Calculated properties

With HSE06, we obtain for CaPt₂As (I4̄2d) a unit-cell volume of 405.0 Å³ and a number of atoms in the cell of 16.